First-principles data

According to N12, Sc₃GeN in Pm-3m, cubic has a conventional cell volume (Z = 1) of 79.14 Å³. According to HSE06+D3, CsCd2Br5 in Cmmm has a conventional cell volume (16 atoms) of 497.9 Å³.